Compound  Symmetry  Case  Method  Remark  Result
gray tin (tin)  -  isolated Ge impurity  r2SCAN meta-GGA  it replaces Sn  solution energy E<sub>sol</sub> (elemental solute reference) 0.21 eV; dissolution enthalpy under solute-saturated conditions 0.21 eV; solute misfit volume -13.6 Å³ per solute atom
LaNi2Al3  Cmcm  dilute Cu solute  r2SCAN meta-GGA  it replaces Ni; with a chemical potential of -0.86 eV for the replaced atom  solution energy E<sub>sol</sub> (elemental solute reference) -0.22 eV
Sc<sub>6</sub>In<sub>2</sub>O  Fm-3m  isolated Cu impurity  r2SCAN meta-GGA  it replaces In; with a chemical potential of -1.53 eV for the replaced atom  solution energy E<sub>sol</sub> (elemental solute reference) 0.04 eV
Fe<sub>2</sub>AlB<sub>2</sub> MAB phase  -  isolated Si impurity  r2SCAN meta-GGA  it replaces Al; with a chemical potential of -0.51 eV for the replaced atom  solution energy E<sub>sol</sub> (elemental solute reference) 0.35 eV
chromium aluminum carbide MAX phase  -  isolated Ru impurity  r2SCAN meta-GGA  it replaces Cr; with a chemical potential of -0.06 eV for the replaced atom  solution energy E<sub>sol</sub> (elemental solute reference) 0.24 eV
Co<sub>2</sub>Al<sub>5</sub>  P6<sub>3</sub>/mmc  isolated Cu impurity  r2SCAN meta-GGA  it replaces Co; with a chemical potential of -1.24 eV for the replaced atom  solution energy E<sub>sol</sub> (elemental solute reference) -0.20 eV
Sc<sub>3</sub>Fe<sub>2</sub>Si<sub>3</sub>  Cmcm  isolated Cr impurity  r2SCAN meta-GGA  it replaces Fe; with a chemical potential of -0.03 eV for the replaced atom  solution energy E<sub>sol</sub> (elemental solute reference) 0.32 eV
L12 titanium trialuminide  Pm-3m  isolated In impurity  r2SCAN meta-GGA  it replaces Al; with a chemical potential of -0.22 eV for the replaced atom  solution energy E<sub>sol</sub> (elemental solute reference) 0.63 eV
hcp Hf  P63/mmc  dilute Ag solute  r2SCAN meta-GGA  it replaces Hf  solution energy E<sub>sol</sub> (elemental solute reference) 0.48 eV; dissolution enthalpy under solute-saturated conditions 0.80 eV; solute misfit volume -5.9 Å³ per solute atom
tungsten digermanide  Pnma  dilute B substitutional on Ge  r2SCAN meta-GGA  with a chemical potential of 0.0 eV for the replaced atom  solution energy E<sub>sol</sub> (elemental solute reference) 0.74 eV
B2 ScAl  Pm-3m  dilute Au solute  r2SCAN meta-GGA  it replaces Al; with a chemical potential of -0.76 eV for the replaced atom  solution energy E<sub>sol</sub> (elemental solute reference) -1.23 eV